DFT results

CdAs (space group Pbca) was studied in r2SCAN meta-GGA, where its compression modulus equals 59 GPa.
Pu2TlS6 (space group Immm) was studied in r2SCAN meta-GGA, where its density of states at the Fermi level with spin-orbit coupling equals 0.39 per eV per atom.
In5PtLa (space group P4/mmm) was studied in r2SCAN meta-GGA, where its Im ε_inter at ħω = 3 eV equals 12 and its Im ε_inter at ħω = 5 eV equals 7.0.
Within r²SCAN+rVV10, frolovite (CaB2O8H8) is found to have a compression modulus of 51 GPa.
Within r2SCAN meta-GGA, Ga3Co2Mn (space group P4/mmm) is found to have a heat of formation of -0.19 eV per atom.
Within r²SCAN+rVV10, Sr3GeS4 (space group Pmm2) is found to have an electron effective mass m* of 0.69 m₀.
Within SCAN+rVV10, Si2GeSn (space group Cm) is found to have a computed band gap of 0.00 eV.
Within r²SCAN0, AlGa2Te3 (space group C2/m) is found to have a computed band gap of 2.72 eV.
Within DFT (PBEsol), Hf3NaN4 (space group P63/mmc) is found to have a heat of formation of -1.60 eV per atom.
Within r²SCAN+U, MoLi5Br8 (space group Cmmm) is found to have a θCW of -1.5 K.
Within r²SCAN+rVV10, Zn2HgRb2Se4 (space group C2/m) is found to have a hole eff. mass (b direction) of 0.28 m₀, a hole effective mass at 8° from the c axis of 6.0 m₀ and a hole effective mass mh* at 8° from the (100) normal of 15 m₀.
BiCa2SbO6 (space group R3) (evaluated at temperature T = 300 K) was studied in r2SCAN meta-GGA, where its median phonon mean free path for heat conduction equals 45 nm, its median heat-carrier speed equals 2.7 km/s and its thermal-conductivity-weighted median phonon lifetime equals 12 ps.
NbNaO3 (space group Pna21) was studied in r2SCAN meta-GGA, where its mean onsite force constant of the sodium atoms equals 46 N/m, its mean onsite force constant of the niobium atoms equals 475 N/m and its mean onsite force constant of the oxygen atoms equals 202 N/m.
Within r2SCAN meta-GGA, CoLu (space group Pm-3m) is found to have a maximum atomic magnetic moment μ_max of 1.30 μ_B, a magnetisation μ0M of 0.00 T, an unsigned degree of spin polarisation at EF of 0.00 % and an E(lowest non-FM order) − E(FM) of -48 meV per magnetic atom.
Within r2SCAN meta-GGA, the (211) face of Be4SiN4 (space group P-43m) is found to have a surface energy per unit area of 2.55 J/m².
In3Sn2 (space group Immm) was studied in r2SCAN meta-GGA, where its In 5s projected DOS at the Fermi level (states/eV per In atom) equals 0.13, its In 5p projected DOS at the Fermi level (states/eV per In atom) equals 0.28, its Sn 5s projected DOS at the Fermi level (states/eV per Sn atom) equals 0.088 and its Sn 5p projected DOS at the Fermi level (states/eV per Sn atom) equals 0.45.
Sc6Sb2P (space group P-62m) was studied in r2SCAN meta-GGA, where its density of electronic states at εF equals 0.71 per eV per atom.
Within r2SCAN meta-GGA, the (001) face of CoFe14Ge (space group Cmmm) (Fe2CoGe-terminated, with 4 Fe beneath and, on the other side, terminated by 4 Fe, with 4 Fe and 4 Fe beneath) is found to have an avg. surface energy γs of 2.21 J/m² and an average tensile surface stress (τ11 + τ22)/2 of 2.2 N/m.
Y7O6F9 (space group Aem2) was studied in r2SCAN meta-GGA, where its cell volume per atom equals 13.3 Å³/atom.
Within r²SCAN with HSE06 band edges, VP on GaSb(001) (remark: this method failed its lab check) is found to have an n-type Schottky barrier height of 0.50 eV and a p-type Schottky barrier height of 0.03 eV.
Within r2SCAN meta-GGA, Zn5Pd6 (space group Immm) is found to have a mean interband ε″ (800–2500 nm) of 34.
Within r2SCAN meta-GGA, Bi3InMo2O12 (space group C2/c) (at 600 K) is found to have a third-order force as a percentage of the second-order force for classical thermal displacements of 20, a 4ph percentage of the scattering rate of heat-carrying modes of 18 and a percentage contribution of tunneling to thermal conductivity of 55.
The (10-14) face of Al2PdCuO4 (space group R-3m) was studied in r2SCAN meta-GGA, where its vacuum work function equals 4.87 eV.
Within r²SCAN+rVV10, C16H14N4NiO6S4 (space group P-1) is found to have a valence-band separation Ev1 − Ev2 of 0.03 eV.